At the r²SCAN level, the (0001) surface plane of Tl6ZnCs6Ge6 in R-3m shows an E_vac − E_VBM of 2.63 eV. According to r2SCAN shifted to the HSE06 gap with spin–orbit coupling, BiBa4PO in I4mm has a computed absorption onset energy minus bandgap of 0.09 eV, a threshold energy for direct absorption of 10 per micrometer of 2.02 eV, a coefficient of direct absorption for 589 nm light of 12 per μm and an ideal PCE at 0.5 μm absorber thickness (direct transitions only) of 22.3 %. According to r²SCAN, Bi2MgO6 in P42/mnm (at 300 K) has a median mean free path of heat carriers of 75 nm, a median velocity of the phonons responsible for heat conduction of 2.8 km/s and a median heat-carrier lifetime of 24 ps. According to r2SCAN+rVV10, VAg3Te4 in P-43m has a K_0 of 22 GPa. At the r2SCAN+U level, a random alloy of V1.5In0.5O3 in C2/c shows an E_mix of 39.1 meV/atom, an alloy interaction parameter of 0.521 eV per shared site, a net spin magnetic moment per atom of 0.00 Bohr magnetons per atom, a ρ of 5.59 g cm⁻³ and a volume expansion relative to Vegard's rule of 0.5 %. According to r²SCAN, an AuZr/a-HfSiO4 gate stack (remark: a learned potential made the glass; this method failed a lab check: effective work function on HfO₂) has an effective gate work function φ_m,eff of 4.02 eV. According to r2SCAN with spin–orbit coupling, WTe2 in R3m (remark: The undoped crystal's own electrons and holes change the coefficient by 10 μV/K or more up to 10¹⁹ per cm³ at 900 K, and the second set's often at heavier doping and lower temperature too. Those values hang on the gap, and on giving electrons and holes the same relaxation time. r2SCAN usually makes a gap too narrow. HSE06 gives these bands a gap of 0.96 eV) has an undoped thermopower at 600 K with ∇T along a of -21 uV/K, an undoped thermopower at 900 K with ∇T along a of -60 uV/K, an intrinsic Seebeck coefficient along the c axis at 600 K of -724 uV/K and an intrinsic Seebeck coefficient along the c axis at 900 K of -462 uV/K. According to GFN1-xTB (tight binding), cooperite (PtS) (-1.5% biaxial strain in the (100) plane) (remark: without LO-TO splitting) has a highest-frequency Γ mode without LO–TO splitting of 384 cm^-1. According to r2SCAN+rVV10, NaTlIn2Br4 in P2/m has an electron effective mass of 0.41 mₑ. According to r2SCAN+rVV10, MgCa2As2 in Cmc2_1 (at 600 K) has a lattice thermal conductivity κ_L of 1.6 W/(m·K), a monoisotopic lattice thermal conductivity of 1.7 W/(m·K), a lattice contribution to the thermal conductivity with 100 nm grains of 1.4 W/(m·K), a thermal diffusivity due to phonons of 1.0 mm²/s, a volumetric heat capacity at constant volume of 1.63 MJ/(m³ K) and a heat-capacity-weighted anharmonic linewidth-to-frequency ratio in percent of 3.2. At the r2SCAN with spin–orbit coupling level, p-type conduction in GeSi3 in P-4m2 (remark: The undoped crystal's own electrons and holes change the coefficient by 10 μV/K or more up to 10¹⁸ per cm³ at 600 K and up to 10¹⁹ at 900 K, and the second set's often at heavier doping and lower temperature too. Those values hang on the gap, and on giving electrons and holes the same relaxation time. r2SCAN usually makes a gap too narrow. HSE06 gives these bands a gap of 0.89 eV) shows a Seebeck coefficient at 300 K and a carrier concentration of 1e+18 cm⁻³ of 459 uV/K, a Seebeck coefficient at 300 K and a carrier concentration of 1e+19 cm⁻³ of 271 uV/K, a Seebeck coefficient at 300 K and a carrier concentration of 1e+20 cm⁻³ of 122 uV/K and a Seebeck coefficient at 300 K and a carrier concentration of 1e+21 cm⁻³ of 32 uV/K. According to HSE, ω-Fe has a min. optical phonon freq. at Γ (imag. as negative) of -39.02 cm^-1. At the r2SCAN with spin–orbit coupling level, conduction-band electrons in SnAs4Se7 in P-3m1 (remark: The undoped crystal's own electrons and holes change the coefficient by 10 μV/K or more up to 10¹⁹ per cm³ at 600 K and up to 10¹⁹ at 900 K, and the second set's often at heavier doping and lower temperature too. Those values hang on the gap, and on giving electrons and holes the same relaxation time. r2SCAN usually makes a gap too narrow. HSE06 gives these bands a gap of 0.42 eV) shows a Seebeck coefficient at 900 K and a carrier concentration of 1e+18 cm⁻³ of -70 uV/K, a Seebeck coefficient at 900 K and a carrier concentration of 1e+19 cm⁻³ of -120 uV/K, a Seebeck coefficient at 900 K and a carrier concentration of 1e+20 cm⁻³ of -173 uV/K and a Seebeck coefficient at 900 K and a carrier concentration of 1e+21 cm⁻³ of -123 uV/K. At the r2SCAN+rVV10 level, Rb3Pm2TmSe6 in C2/m (remark: 4f levels left out) shows an energy above the convex hull of 4 meV/atom and a ρ of 5.33 g cm⁻³. According to r²SCAN, ZrYF7 in P2_1 has an ε_∞ of 2.22, an ε_ionic of 5.62, a refraction index of 1.49, a refractive index anisotropy (Δn) of 0.012, a reflectance R (hν < E_g) of 0.039 and an electronic dipole polarizability of 9.63 Å³ per formula unit. According to HSE, Sr2CeMnO6 in P21/c has a largest sphere-integrated Mn moment magnitude of 2.67 μB.